Simulation summary

compound & symmetry & method & RMS atomic displacement (Sr, a axis, 298 K) [Å] & rms vibrational amplitude of Sr in the b direction at 298 K [Å] & u$_{rms}$ of Sr along c at 298 K [Å] & RMS atomic displacement (Ta, a axis, 298 K) [Å] & rms vibrational amplitude of Ta in the b direction at 298 K [Å] & u$_{rms}$ of Ta along c at 298 K [Å] \\
\hline
Sr3TaAs3O & Pnma & r2SCAN+rVV10 & 0.100 & 0.101 & 0.106 & 0.079 & 0.082 & 0.083 \\